Mg$_{4}$GaSn$_{5}$ in #123
functional: PET-OMAD-S (machine-learned potential)
conventional cell volume (10 atoms): 228.9 Å³

Co$_{4}$Pd$_{3}$ in #139
functional: r2SCAN
unit-cell volume: 177.5 Å³
number of atoms in the cell: 14

gamma-titanium monohydride in #131
functional: r2SCAN
conventional cell volume (Z = 2): 39.70 Å³
volume per atom: 9.926 Å³

Ga$_{2}$HfO$_{3}$ in #139
functional: r2SCAN
cell volume V: 293.0 Å³
number of atoms in the cell: 24

RbVCl3 in P63/mmc
functional: PBEsol
remark: not the ground state; doubtful: the cells may be in different spin or electronic states, so their differences needn't come from the stated change
volume of the conventional unit cell (10 atoms): 240.9 Å³

Co$_{4}$Ni$_{3}$Pt$_{2}$Cu in #8
functional: r2SCAN
unit-cell volume: 237.6 Å³
number of formula units Z: 2

Ni$_{2}$MnO$_{4}$ in #2
functional: r²SCAN+U
volume of the unit cell (7 atoms): 71.75 Å³
volume per atom: 10.25 Å³

Cu4ZrS4 in I-42m
functional: LDA
unit cell volume: 310.6 Å³
number of formula units Z: 2